Task: estimate the SCAN+rVV10 result for GdPdBi (P4/nmm) (remark: doubtful: it includes the strain energy of another functional's geometry).
Answer: energy relative to the F-43m ordering 544.9 meV/atom